Calculated properties

r2SCAN+U run on Ba3Fe2InO8 (P-3m1, No. 164) finished: antiferromagnetic transition temperature = 90 K, mean-field ordering temperature = 187 K, Weiss temperature = 59 K, spin-wave bandwidth = 41 meV, maximum magnon velocity = 9.6 km s⁻¹